Simulation summary

r2SCAN meta-GGA run on MoNiP8 (P-31c) finished: colour CIELAB (L*) = 76, colour CIELAB (a*) = 1, colour CIELAB (b*) = 1, colour CIELAB (C*) = 2
r2SCAN meta-GGA run on La2MgIr4Si3 (P-4m2) finished: colour CIELAB (L*) = 74, colour CIELAB (a*) = -2, colour CIELAB (b*) = -1, colour CIELAB (C*) = 2
r2SCAN meta-GGA run on Zr2NbPt (Ama2) finished: colour CIELAB (L*) = 86, colour CIELAB (a*) = -1, colour CIELAB (b*) = 3, colour CIELAB (C*) = 4
r2SCAN meta-GGA run on Sc3Cu9Ga2 (Immm) finished: colour CIELAB (L*) = 82, colour CIELAB (a*) = 3, colour CIELAB (b*) = 12, colour CIELAB (C*) = 13
r2SCAN meta-GGA run on Mg2PdZn2 (C2/c) finished: colour CIELAB (L*) = 86, colour CIELAB (a*) = 4, colour CIELAB (b*) = 2, colour CIELAB (C*) = 4
r2SCAN meta-GGA run on Mo4Zn5 (I4/mmm) finished: colour CIELAB (L*) = 77, colour CIELAB (a*) = 2, colour CIELAB (b*) = -2, colour CIELAB (C*) = 2
r2SCAN meta-GGA run on ZrGa2Al6 (C2/m) finished: colour CIELAB (L*) = 88, colour CIELAB (a*) = 0.00, colour CIELAB (b*) = -1, colour CIELAB (C*) = 1
r2SCAN meta-GGA run on ZnIn2Ga2 (P4/mbm) finished: colour CIELAB (L*) = 95, colour CIELAB (a*) = 0.00, colour CIELAB (b*) = 0.00, colour CIELAB (C*) = 0.00
r2SCAN meta-GGA run on Pd2GaBi (Pmmn) finished: colour CIELAB (L*) = 82, colour CIELAB (a*) = 1, colour CIELAB (b*) = 4, colour CIELAB (C*) = 4
r2SCAN meta-GGA run on Y4InAl3 (P4/mmm) finished: colour CIELAB (L*) = 83, colour CIELAB (a*) = -1, colour CIELAB (b*) = 1, colour CIELAB (C*) = 2
r2SCAN meta-GGA run on Y5Pd4Si6 (Immm) finished: colour CIELAB (L*) = 74, colour CIELAB (a*) = 0.00, colour CIELAB (b*) = 0.00, colour CIELAB (C*) = 0.00
r2SCAN meta-GGA run on Hf4ZrC5 (I4/m) finished: colour CIELAB (L*) = 71, colour CIELAB (a*) = 1, colour CIELAB (b*) = 4, colour CIELAB (C*) = 4